| formula | space group | method | result |
|---|---|---|---|
| YAlC | Cmcm | r2SCAN+rVV10 | n(Y 4d) per atom summed over filled states 2.0; n(Al 3p) per atom summed over filled states 1.9; n(C 2p) per atom summed over filled states 3.5; occupied C 2p band centre relative to E_F -2.97 eV |
| Pb2InAlS5 | Cmc21 | r2SCAN | n(Pb 6s) per atom summed over filled states 1.9; occupied Pb 6s band centre relative to the VBM -6.89 eV; n(Pb 6p) per atom summed over filled states 1.4; n(In 5s) per atom summed over filled states 0.9; occupied In 5s band centre relative to the VBM -6.05 eV; n(In 5p) per atom summed over filled states 1.5 |
| PtAg4Au3 | C2/m | r2SCAN | n(Pt 5d) per atom summed over filled states 9.2; occupied Pt 5d band centre relative to E_F -2.46 eV; n(Ag 4d) per atom summed over filled states 9.9; occupied Ag 4d band centre relative to E_F -4.68 eV; n(Au 5d) per atom summed over filled states 9.8; occupied Au 5d band centre relative to E_F -4.36 eV |
| Zr2Pd3In | P-3m1 | r2SCAN | n(In 5p) per atom summed over filled states 2.5; occupied In 5p band centre relative to E_F -2.86 eV |
| Fr2ZrI6 | Fm-3m | r2SCAN+rVV10 | n(Zr 4d) per atom summed over filled states 2.6; n(I 5p) per atom summed over filled states 5.4; occupied I 5p band centre relative to the VBM -1.42 eV |
| Bi2MgSe4 | Fd-3m | r2SCAN+rVV10 | n(Bi 6s) per atom summed over filled states 2.0; occupied Bi 6s band centre relative to the VBM -9.97 eV; n(Bi 6p) per atom summed over filled states 2.2; n(Se 4p) per atom summed over filled states 4.8; occupied Se 4p band centre relative to the VBM -2.07 eV |
| Pd4Au7 | P-1 | r2SCAN | n(Pd 4d) per atom summed over filled states 9.4; occupied Pd 4d band centre relative to E_F -2.08 eV; n(Au 5d) per atom summed over filled states 9.7; occupied Au 5d band centre relative to E_F -4.07 eV |
| Ga7Al3 | C2/m | r2SCAN | n(Ga 4s) per atom summed over filled states 1.2; occupied Ga 4s band centre relative to E_F -5.42 eV; n(Ga 4p) per atom summed over filled states 1.9; occupied Ga 4p band centre relative to E_F -4.53 eV; n(Al 3p) per atom summed over filled states 1.8; occupied Al 3p band centre relative to E_F -4.86 eV |
| Sc2ZnIn | P4/mmm | r2SCAN | n(Sc 3d) per atom summed over filled states 2.0; occupied Sc 3d band centre relative to E_F -1.61 eV; n(Zn 3d) per atom summed over filled states 9.9; occupied Zn 3d band centre relative to E_F -7.35 eV; n(In 5s) per atom summed over filled states 1.2; occupied In 5s band centre relative to E_F -6.02 eV |
| La6PtSe5 | C2/m | r2SCAN+rVV10 | n(La 5d) per atom summed over filled states 2.1; occupied La 5d band centre relative to E_F -2.92 eV; n(La 4f) per atom summed over filled states 0.2; occupied La 4f band centre relative to E_F -2.67 eV; n(Pt 5d) per atom summed over filled states 8.8; occupied Pt 5d band centre relative to E_F -3.55 eV |
| La2NiAu3Sn4 | P-4m2 | r2SCAN | n(La 5d) per atom summed over filled states 2.1; occupied La 5d band centre relative to E_F -2.32 eV; n(La 4f) per atom summed over filled states 0.2; occupied La 4f band centre relative to E_F -1.62 eV; n(Ni 3d) per atom summed over filled states 9.0; occupied Ni 3d band centre relative to E_F -1.39 eV |
| Y8NiAu2 | C2/m | r2SCAN | n(Y 4d) per atom summed over filled states 2.1; occupied Y 4d band centre relative to E_F -1.37 eV; n(Ni 3d) per atom summed over filled states 8.8; occupied Ni 3d band centre relative to E_F -2.04 eV; n(Au 5d) per atom summed over filled states 9.5; occupied Au 5d band centre relative to E_F -5.06 eV |